When cubic CaTh₃As₄ [Pm-3m, #221] is calculated with r2SCAN, the cell volume V (Z = 1) is 216.9 Å³.